First-principles data

Calculations on AgCdGaTe3 (Cc, #9) with GGA-PBEsol (remark: doubtful: it relaxed to a cell whose proportions differ from the given one's by over 8%) yield a V/N of 31 Å³ per atom. Calculations on electrons in Zn2SiTe4 (I-42m) with r²SCAN + spin-orbit coupling yield a thermopower S with 1e+18 carriers/cm³ at 900 K of -606 μV/K, a thermopower S with 1e+19 carriers/cm³ at 900 K of -411 μV/K, a thermopower S with 1e+20 carriers/cm³ at 900 K of -230 μV/K and a thermopower S with 1e+21 carriers/cm³ at 900 K of -112 μV/K. With r²SCAN, we obtain for HfTiCSb (P63mc, #186) an Im ε_inter at ħω = 3 eV of 13 and an Im ε_inter at ħω = 5 eV of 11. With r²SCAN+rVV10, we obtain for Cd3MnSe4 (P-43m, #215) a Curie–Weiss temperature of -57 K.